| compound | symmetry | case | method | remark | result |
|---|---|---|---|---|---|
| tetragonal ScRuRh2B (scandium ruthenium rhodium boride) | P4/mmm | - | r2SCAN | - | real part of the dielectric function at 633 nm 16; ε2 at 633 nm 21 |
| monoclinic Al4Mo2O9 (aluminum molybdenum oxide) | C2/m | - | r²SCAN+U | - | average volume per atom 10.7 Å³/atom |
| cubic Rh (111) on rhombohedral MoS2 (0001) | - | - | r²SCAN+rVV10 | - | shortest film–substrate distance 2.31 Å; interface dipole 0.187 eV |
| γ-CaP2O6 | Cc | - | HSE06 | - | calculated VBM–CBM gap 7.66 eV |
| monoclinic ZrGa2Al3 intermetallic | C2/c | - | PET-MAD-S 1.6 (machine-learned potential) | without LO-TO splitting | ω_max(Γ) 333 cm⁻¹ |
| beta-Ga2O3 | C2/m | F on O's site next to Mg on Ga's site | r2SCAN | - | minimum energy found with respect to the nearest pair for charge 0 and defect–defect distance 3.53 Å 0.35 eV; minimum energy found with respect to the nearest pair for charge 0 and defect–defect distance 3.65 Å 0.43 eV; minimum energy found with respect to the nearest pair for charge 0 and defect–defect distance 4.4 Å 0.42 eV |
| amorphous Ge12As7S81 | - | - | r²SCAN with HSE06's shift | a learned potential made the glass; this method failed a lab check: Tauc gap, between like materials | calculated optical band gap (Tauc) 2.532 eV |
| Ru5Ir7 | Cm | - | r2SCAN | - | average volume of ruthenium atoms by Bader partitioning 12.8 Å^3; average volume of iridium atoms by Bader partitioning 14.7 Å^3 |
| x-Ca2SiO4 | P21/c | - | r2SCAN | - | elastic modulus c11 105 GPa; elastic modulus c12 80.1 GPa; elastic modulus c13 55.0 GPa; elastic modulus c22 168 GPa; elastic modulus c23 75.4 GPa; elastic modulus c33 123 GPa |
| tetragonal Mg2SrGeSi | I4mm | - | r2SCAN | - | imaginary part of the interband dielectric function at 3 eV 15; imaginary part of the interband dielectric function at 5 eV 6.8 |
| trigonal Tm2O2CN2 | P-3m1 | temp. 600 K | r2SCAN | - | κL 4.1 W/m-K; κ_lat without phonon-isotope scattering 4.1 W/m-K; polycrystalline lattice thermal conductivity (100 nm grain size) 3.4 W/m-K; thermal diffusivity α (lattice only) 1.5 mm²/s; constant-volume heat capacity 2.76 MJ/(m³ K); heat-capacity-weighted anharmonic linewidth-to-frequency ratio in percent 6.2 |
| hexagonal ScZrPd4Ga2 intermetallic | P-6m2 | - | r2SCAN | - | average interband dielectric loss factor ε″ over the 800–2500 nm band 26 |
| CdI2-type SiS2 | P-3m1 | +3% biaxial strain in the (0001) plane | GLLB-SC | - | calculated Eg (direct) 3.055 eV |
| monoclinic La2SiO5 (10-1)/hexagonal MoTe2 (0001) heterostructure | - | - | r²SCAN+rVV10 with HSE06 band edges | - | valence band offset ΔEv (positive if lower in MoTe2) -1.75 eV; conduction band offset ΔEc (positive if lower in MoTe2) 3.29 eV |
| rhombohedral GeSb2S2Te2 | R3m | - | rVV10 | - | formation energy per atom -0.23 eV/atom |
| triclinic La4Co3MnO12 (lanthanum cobalt manganese oxide) | P-1 | - | r²SCAN+U | - | elastic modulus c11 285 GPa; elastic modulus c12 120 GPa; elastic modulus c13 133 GPa; elastic modulus c22 241 GPa; elastic modulus c23 94.1 GPa; elastic modulus c33 257 GPa |
| skutterudite RhAs3 | - | - | r²SCAN0 | - | calculated Eg (direct) 0.81 eV |
| Y4GaPTe2 | P2/m | - | r²SCAN+rVV10 | - | electric field gradient Vzz at Ga 5.97 ×10²¹ V/m²; EFG asymmetry (Ga) 0.13; magnitude of the Ga quadrupole coupling constant 24.7 MHz; highest ν_NQR(Ga) 12.4 MHz; electric field gradient Vzz at P 0.63 ×10²¹ V/m²; EFG asymmetry (P) 0.14 |
| trigonal W3NbS3Se5 | P3m1 | - | r²SCAN+D3(BJ) | - | average volume per atom 19.8 Å³/atom |
| orthorhombic LaY2Cd intermetallic | Pmm2 | - | r2SCAN | - | Poisson's ratio from the Hill-averaged bulk and shear moduli 0.293; longitudinal wave velocity of the polycrystalline aggregate 3.350 km/s; transverse sound velocity vt of the polycrystalline aggregate 1.811 km/s; θD from elastic constants 192.3 K |
| monoclinic VAgGa intermetallic | P21/m | - | r2SCAN | - | electronic density of states at the Fermi level N(EF) 0.31 per eV per atom |
| RaPbSi2O6 | Cmcm | - | r²SCAN+SOC | - | SOC-corrected r2SCAN band gap 4.13 eV |
| beta-TaON | P21/c | (11-1) surface | r2SCAN | - | surface energy γ 1.44 J/m^2 |
| orthorhombic Cd3HgS2Se2 | Pmm2 | lattice fixed to that of HgMg3S2Se2 | GW (G₀W₀@r²SCAN) | - | calculated Eg (direct) 1.274 eV |